DFT results

## Ca3Zn2P4 [C2/m], at 600 K
r²SCAN results
lattice contribution to the thermal conductivity along a within one grain of size 100 nm: 1.4 W m⁻¹ K⁻¹
κ_L ∥ b (within one 100 nm grain): 2.1 W m⁻¹ K⁻¹
intragrain lattice thermal conductivity along c for a grain size of 100 nm: 1.4 W m⁻¹ K⁻¹

## Mo₂O₁₆P₄Sr [P2₁/c, #14], T = 600 K
r²SCAN+U results
lattice contribution to the thermal conductivity along a within one grain of size 100 nm: 1.1 W m⁻¹ K⁻¹
κ_L ∥ b (within one 100 nm grain): 1.1 W m⁻¹ K⁻¹
intragrain lattice thermal conductivity along c for a grain size of 100 nm: 1.2 W m⁻¹ K⁻¹